{"formula": "orthorhombic InAl₃P₂As₂", "sg": "#38", "xc": "PET-OMat-S+D3(BJ) (machine-learned potential)", "conventional cell volume [Å³]": 363.4, "number of formula units Z": 2}
{"formula": "cubic Ag₇Al", "sg": "#225", "xc": "PBEsol", "conventional cell volume (32 atoms) [Å³]": 527.1}
{"formula": "tetragonal ScMgZr", "sg": "#107", "xc": "r2SCAN", "conventional cell volume (6 atoms) [Å³]": 140.8}
{"formula": "tetragonal Fe₂Co₃Ni₃", "sg": "#115", "xc": "PET-OMat-S (machine-learned potential)", "conventional cell volume [Å³]": 87.96, "number of atoms in the cell": 8, "volume per atom [Å³]": 11.00}
{"formula": "ScYN2", "sg": "R3m", "xc": "r²SCAN+rVV10", "conventional cell volume (hexagonal axes, 12 atoms) [Å³]": 195.6}
{"formula": "hexagonal Hf₃TiC₂N₂", "sg": "#187", "xc": "PBEsol", "conventional cell volume (8 atoms) [Å³]": 90.85}
{"formula": "FeSi-type OsSi", "xc": "WC", "conventional cell volume [Å³]": 107.6, "number of atoms in the cell": 8}
{"formula": "monoclinic Si₄CSn₃", "sg": "#8", "xc": "BEEF-vdW", "conventional cell volume (Z = 2) [Å³]": 360.0}
{"formula": "NbO2(ClO2)", "sg": "P21", "xc": "r²SCAN+rVV10", "conventional cell volume [Å³]": 171.7, "number of atoms in the cell": 12}
{"formula": "cubic perovskite BaZrO₃", "xc": "PET-OMAD-S (machine-learned potential)", "conventional cell volume (5 atoms) [Å³]": 73.19, "volume per atom [Å³]": 14.64}
{"formula": "CsNaOsO4", "sg": "I-4", "xc": "BLYP", "conventional cell volume [Å³]": 353.2, "number of formula units Z": 2, "volume per atom [Å³]": 25.23}
{"formula": "ScAlN2", "sg": "P-4m2", "xc": "PBEsol", "conventional cell volume (4 atoms) [Å³]": 49.13, "volume per atom [Å³]": 12.28}